| Crystal | Space group | Case | Functional | Remark | Result |
|---|---|---|---|---|---|
| NbO2I | Pnma | at 300 K | r²SCAN+rVV10 | - | frequency ω at which the normalized cumulative κL of 100 nm grains reaches 50% 83 1/cm; frequency ω at which the normalized cumulative κL of 100 nm grains reaches 90% 522 1/cm |
| rhombohedral BiScO3 | R3c | interstitial O (O_i), in the growth that favours it most | r²SCAN with HSE06 band edges | further charges may be stable | ΔHf (EF = E_VBM + Eg/2) 1.02 eV |
| SbSe | Imm2 | - | HSE06+D3(BJ) | - | calculated bandgap energy 0.00 eV |
| monoclinic ZrTi2Fe4As4 | Pm | - | r²SCAN | - | average atomic basin volume of zirconium from Bader analysis 13.8 Å³; average atomic basin volume of titanium from Bader analysis 10.7 Å³; average atomic basin volume of iron from Bader analysis 12.9 Å³; average atomic basin volume of arsenic from Bader analysis 21.7 Å³ |